Computed values

We ran N12-SX on the (001) surface of IrPTe (space group P21/c) (12.1 Å film) and found that its calculated band gap is 0.60 eV.
We ran r2SCAN with HSE06 band edges on a missing O atom (VO) in pseudowollastonite-type BaGeO₃ (Wyckoff site 8f, x = 0.22, y = 0.41, z = 0.39, optimal growth conditions for forming this defect) (remark: further charges may be stable) and found that its formation energy with Fermi level in mid gap is 0.45 eV.
When γ-MoC (space group P-6m2) is calculated with vdW-DF-cx, the elastic Debye temperature is 812.0 K. Experiment gives MoC (phase not stated) a Debye temperature of 620 K.
We ran r²SCAN on monoclinic KEu(SO₄)₂·H₂O (space group P2₁/c, No. 14) and found that its energy above hull is 0.0 meV/atom, its cohesive energy is 4.52 eV/atom and its density is 3.49 g/cm³.
We ran r²SCAN on HP-LaPtSn and found that its resistivity rise at 300 K is 0.34 % per K, its resistivity at 77 K is 12 μΩ cm, its resistivity of 8nm wire along best of three axes at 300 K is 46 μΩ cm, its current weighted mean free path at 300 K is 10 nm, its Drude lifetime at 300 K is 21 fs and its electronic thermal conductivity by Wiedemann Franz at 300 K is 13 W/(m K).
We ran r2SCAN shifted to the HSE06 gap on orthorhombic NaH₂PO₄·H₂O (space group Pna2₁, No. 33) and found that its refractive index at long wavelengths is 1.48, its electronic permittivity is 2.20, its refractive index at 589 nm is 1.49, its birefringence at long wavelengths is 0.038, its birefringence at 589 nm is 0.039 and its Abbe number is 86. In the lab, it shows a refractive index of 1.4852 (orthorhombic, at 589 nm). In the lab, NaPO3(H2O)2 (triclinic) shows a size of the birefringence of 0.009 (at 589 nm).
When NaPb2F5 (space group I4/mmm) is calculated with LDA, the hole mass (harmonic mean over directions) is 1.795 m_e.
When rhombohedral Rb₈OBr₃Cl₃ (space group R3̄m, No. 166) is calculated with r2SCAN+rVV10, the electron mass (in the ab plane) is 0.52 m_e and the electron mass (along c) is 0.54 m_e.